DFT results

| formula | space group | theory | result |
|---|---|---|---|
| AlIn<sub>3</sub>NPAs<sub>2</sub> | Pmm2, No. 25 | GAM | unit cell volume 192.0 Å³; number of atoms in the cell 8 |
| Cu<sub>2</sub>MgSiS<sub>4</sub> | Pmn2<sub>1</sub>, No. 31 | r²SCAN | cell volume 298.1 Å³; number of formula units Z 2 |
| lithium orthovanadate | I-42m, No. 121 | PET-MAD-S 1.6 (machine-learned potential) | unit cell volume 168.3 Å³; number of atoms in the cell 16; volume per atom 10.52 Å³ |
| YIn2Te2S2 | Cm | r²SCAN | unit cell volume 400.3 Å³; number of atoms in the cell 14 |
| fcc iridium | - | GGA-PBE | unit-cell volume (4 atoms) 58.07 Å³ |
| InAl2Sb3 | P3m1 | GGA-PBE | unit cell volume 194.1 Å³; number of formula units Z 1 |
| ScPb2NbO6 | Pmm2 | LDA | cell volume 132.0 Å³; number of formula units Z 1 |
| lithium gallium aluminum telluride Li<sub>2</sub>GaAlTe<sub>4</sub> | I-4, No. 82 | r²SCAN | unit-cell volume 481.8 Å³; number of atoms in the cell 16; volume per atom 30.11 Å³ |
| Zr3N | P6322 | GGA-PBEsol | volume of the unit cell (Z = 2) 142.5 Å³ |
| wurtzite gallium antimonide | P6<sub>3</sub>mc, No. 186 | PBE+D3 | unit cell volume (Z = 2) 119.5 Å³; volume per atom 29.87 Å³ |
| hexagonal BTO | P6<sub>3</sub>/mmc, No. 194 | r²SCAN | volume of the unit cell (30 atoms) 396.3 Å³ |
| calcite-type ferric borate | R-3c, No. 167 | LDA | unit-cell volume (hexagonal axes) 225.9 Å³; number of atoms in the cell 30; volume per atom 7.530 Å³ |
| InGa<sub>2</sub>BAsP<sub>3</sub> | Cm, No. 8 | PET-OMat-S (machine-learned potential) | volume of the conventional unit cell 323.8 Å³; number of formula units Z 2 |
| BVO | P-43m, No. 215 | r²SCAN | cell volume 410.6 Å³; number of formula units Z 4 |
| CoPt intermetallic | P4/nmm, No. 129 | GGA-PBEsol | volume of the unit cell 51.49 Å³; number of formula units Z 2; volume per atom 12.87 Å³ |
| barium zirconium sulfide Ba<sub>6</sub>ZrS<sub>8</sub> | Fm-3m, No. 225 | r2SCAN+rVV10 | unit cell volume 1966 Å³; number of atoms in the cell 60 |
| Ag<sub>5</sub>GeO<sub>4</sub> | P2<sub>1</sub>/c, No. 14 | r²SCAN | volume of the conventional unit cell (Z = 4) 582.0 Å³ |
| Ba3SrMg2P4 | Cm | vdW-DF3-opt2 | cell volume V 583.0 Å³; number of atoms in the cell 20 |
| WRe3STe7 | Pm | rev-vdW-DF2 | cell volume 295.5 Å³; number of formula units Z 1 |
| C<sub>18</sub>H<sub>16</sub>O<sub>4</sub>S<sub>2</sub> | P2<sub>1</sub>/c, No. 14 | r2SCAN+D3(BJ) | unit cell volume 789.5 Å³; number of atoms in the cell 80 |
| CaMnSiO<sub>5</sub> | C2/c, No. 15 | PBE+U | conventional cell volume (32 atoms) 362.6 Å³ |
| Li<sub>4</sub>GeSiTe<sub>6</sub> | Cm, No. 8 | GGA-PBE | cell volume V (24 atoms) 740.0 Å³; volume per atom 30.83 Å³ |
| Fe2MoO6 | P2/c | r2SCAN+U | cell volume 452.9 Å³; number of atoms in the cell 36 |
| Sn<sub>4</sub>S<sub>6</sub>TeSe | P3m1, No. 156 | r2SCAN+D3(BJ) | unit cell volume 298.1 Å³; number of formula units Z 1; volume per atom 24.84 Å³ |